{"formula": "Cs₃PbHg₂Cl₉", "sg": "P3̄m1, #164", "xc": "r²SCAN+rVV10", "field gradient's asymmetry (Pb)": 0.00}
{"formula": "ZrTiNi₂Si₂", "sg": "R3m, #160", "xc": "SevenNet-0+D3(BJ) (machine-learned potential)", "elastic constant C44 [GPa]": 44.41, "Poisson's ratio (Hill average)": 0.377, "longitudinal speed of sound in a polycrystal [km/s]": 5.965, "transverse speed of sound in a polycrystal [km/s]": 2.654, "elastic Debye temperature [K]": 360.1}
{"formula": "Mg₁₁GaSe₄S₈", "sg": "P1, #1", "xc": "r²SCANh", "volume [Å³ per atom]": 23.8}
{"formula": "BiCuO₂", "sg": "P2₁/m, #11", "xc": "HSE06 + SOC", "undoped Seebeck coefficient with scattering by density of states (900 K) [μV/K]": -967}
{"formula": "blödite-type Na₂Mn(SO₄)₂·4H₂O", "xc": "r²SCAN+U", "elastic constant (C46) [GPa]": -1.7}
{"formula": "CaNiSb", "sg": "I4₁md, #109", "xc": "DFT (r2SCAN)", "states at Fermi level with spin-orbit coupling [per eV per atom]": 0.47}
{"formula": "Zr₂MnFe₃", "sg": "R3̄m, #166", "xc": "DFT (r2SCAN)", "nearest neighbours (Fe–Fe) [Å]": 2.50, "nearest neighbours (Mn–Fe) [Å]": 2.54, "nearest neighbours (Zr–Mn) [Å]": 2.94}
{"formula": "Fe3O2F5", "sg": "P21/c", "case": "transition: Néel", "xc": "HSE06 fit to orders, Monte Carlo", "Néel temperature by the fit to orders in HSE06 [K]": 296}
{"formula": "Na₅Co₂O₅", "sg": "C2/c, #15", "xc": "r²SCAN+U shifted to the HSE06 gap", "onset of direct absorption at 1 per μm [eV]": 3.03, "calculated onset above band gap [eV]": 0.06, "direct absorption at 589 nm [per μm]": 0.00, "efficiency of an ideal solar cell 0.5 μm thick by direct absorption [%]": 4.0}
{"formula": "FeNiGe₄", "sg": "Cmmm, #65", "xc": "vdW-DF2", "net magnetic moment [μB per atom]": 0.14}
{"formula": "Er₃CuGe₃", "sg": "C2/m, #12", "xc": "DFT (r2SCAN)", "density [g/cm³]": 9.24, "energy above competing phases [meV/atom]": 29, "states at Fermi level [per eV per atom]": 0.32}
{"formula": "C₁₀H₁₃Cl₃S₂Se", "sg": "P1̄, #2", "xc": "r²SCAN+rVV10 shifted to the HSE06 gap", "onset of direct absorption at 1 per μm [eV]": 4.11, "calculated onset above band gap [eV]": 0.59, "onset of direct absorption at 10 per μm [eV]": 4.96, "direct absorption at 589 nm [per μm]": 0.00, "efficiency of an ideal solar cell 0.5 μm thick by direct absorption [%]": 0.2}
{"formula": "AsI₃ (arsenic(III) iodide)", "sg": "R3̄, #148", "xc": "HSE06, corrected for spin-orbit coupling", "calculated least direct gap [eV]": 3.00}
{"formula": "Ni₂ZnB", "sg": "C2/m, #12", "xc": "DFT (r2SCAN)", "quadrupole coupling size (B) [MHz]": 0.364, "highest NQR line (B) [MHz]": 0.184}
{"formula": "Cs₃Sr₂CaBr₉", "sg": "P3̄m1, #164", "xc": "r²SCAN+rVV10", "hole mass (in the ab plane) [m_e]": 2.1, "hole mass (along c) [m_e]": 2.1}
{"formula": "rhombohedral Al₂O₃(0001)/HfS₂(0001) junction", "xc": "r²SCAN+rVV10", "work of separation [J/m²]": 0.42, "shortest distance across [Å]": 2.64, "interface dipole [eV]": 0.37}
{"formula": "Ba₄SiGe", "sg": "R3̄m, #166", "case": "neutral vacancy on the barium sublattice (next to 3 Ge and 1 Si), 24-atom cell", "xc": "optB88-vdW", "remark": "doubtful", "net spin moment of the cell [μB]": 0.495, "largest spin moment on one atom [μB]": 0.045}
{"formula": "monoclinic tantalum ditelluride (201̄) surface", "sg": "C2/m, #12", "xc": "r²SCAN+D4", "surface energy [J/m²]": 0.17}
{"formula": "Zn(101̄0)/single-layer MoSi₂N₄", "xc": "r²SCAN+rVV10 with HSE06 band edges", "remark": "this method failed a lab check: a barrier's change between two contacts, against spectra", "electron barrier [eV]": 0.605, "hole barrier [eV]": 1.772}
{"formula": "Li₂TlVSe₄", "sg": "I4̄2m, #121", "xc": "r²SCAN+rVV10", "electron density of states mass [m_e]": 1.9, "effective density of conduction states at 300 K [per cm³]": 6.4e+19, "distance to the next conduction band [eV]": 0.31, "hole mass [m_e]": 0.52, "hole density of states mass [m_e]": 2.1, "effective density of valence states at 300 K [per cm³]": 7.8e+19}
{"formula": "Zr₂TiN₃", "sg": "Immm, #71", "xc": "DFT (r2SCAN)", "states at the Fermi level per eV per atom of its element (Zr 4d)": 0.41, "states at the Fermi level per eV per atom of its element (Ti 3d)": 1.06, "states at the Fermi level per eV per atom of its element (N 2p)": 0.11}
{"formula": "La (lanthanum)", "sg": "I4/mmm, #139", "xc": "PET-OMat-S (machine-learned potential)", "remark": "doubtful: the cell is unstable against strain in DFT", "elastic constant C11 [GPa]": 6.51, "elastic constant C12 [GPa]": 58.94, "elastic constant C13 [GPa]": 10.67, "elastic constant C33 [GPa]": 42.48, "elastic constant C44 [GPa]": 14.93}
{"formula": "RhPd₅", "sg": "P4/mmm, #123", "xc": "DFT (r2SCAN)", "field gradient Vzz (Rh) [×10²¹ V/m²]": -2.09, "field gradient's asymmetry (Rh)": 0.00}
{"formula": "K2LiBe2F7", "sg": "P-421m", "xc": "DFT (r2SCAN)", "energy above hull [meV/atom]": 0.0, "cohesive energy [eV/atom]": 4.78, "density [g/cm³]": 2.39}
{"formula": "Cs3Ca2F7", "sg": "I4/mmm", "xc": "r²SCAN+rVV10", "density [g/cm³]": 4.07, "energy above competing phases [meV/atom]": 214, "cohesive energy [eV/atom]": 4.52}
{"formula": "ZrP2", "sg": "Pnma", "case": "holes", "xc": "HSE06 + SOC", "Seebeck coefficient at 600 K (doping 1e+18 per cm³) [μV/K]": -4, "Seebeck coefficient at 600 K (doping 1e+19 per cm³) [μV/K]": -4, "Seebeck coefficient at 600 K (doping 1e+21 per cm³) [μV/K]": 0}
{"formula": "rhombohedral yttrium oxyfluoride", "case": "interstitial hydrogen atom", "xc": "DD-RSH-CAM", "transition level above valence band (+1/-1) [eV]": 5.28, "transition level below conduction band (+1/-1) [eV]": 3.26}
{"formula": "C₂₈H₁₂F₄I₂N₂", "sg": "P1̄, #2", "xc": "r²SCAN+rVV10", "energy above hull [meV/atom]": 401, "cohesive energy [eV/atom]": 5.43, "density [g/cm³]": 2.10, "formation energy with spin-orbit coupling [eV/atom]": -0.010}
{"formula": "SrRh₂Ga₃", "sg": "Cmcm, #63", "xc": "DFT (r2SCAN)", "elastic constant (C44) [GPa]": 61.8, "elastic constant (C55) [GPa]": 38.2, "elastic constant (C66) [GPa]": 40.3}
{"formula": "K2Sn2Si2O7", "sg": "P-3m1", "case": "at 300 K", "xc": "DFT (r2SCAN)", "lattice thermal conductivity (a) [W/(m K)]": 4.7, "lattice thermal conductivity (b) [W/(m K)]": 4.7, "lattice thermal conductivity (c) [W/(m K)]": 1.9}
{"formula": "WRh₆Pt₂", "sg": "C2/m, #12", "xc": "DFT (r2SCAN)", "reflectance (450 nm) [%]": 71, "reflectance (550 nm) [%]": 74, "reflectance (633 nm) [%]": 75, "reflectance (650 nm) [%]": 75}
{"formula": "MgFeF5", "sg": "C2/c", "xc": "r²SCAN+U", "distance to the next valence band of its spin [eV]": 0.02}